Simulation summary

Ca-Ni-Ga compound Ca₂NiGa [R3m] | r2SCAN+rVV10 | bulk modulus B: 31 GPa
Hf-Fe-Co compound Hf₂Fe₃Co [R3̄m] | r2SCAN | size of the spin moment per hafnium atom with spin-orbit interaction included: 0.47 μB | size of the spin moment per iron atom with spin-orbit interaction included: 2.50 μB | size of the spin moment per cobalt atom with spin-orbit interaction included: 1.65 μB | total ms (with SOC): 7.04 μB per formula unit
amorphous Zn69Mg17In14 oxide | r2SCAN with HSE06's shift (remark: a learned potential made the glass) | n(633 nm): 2.031
cesium calcium hydride Cs₂CaH₄ [I4/mmm] | r2SCAN | dE_g/dP: -40.9 meV/GPa | theoretical band gap volume deformation potential: 0.67 eV | theoretical change in the smallest direct energy gap per unit volumetric strain: 0.56 eV | bulk modulus B: 16.4 GPa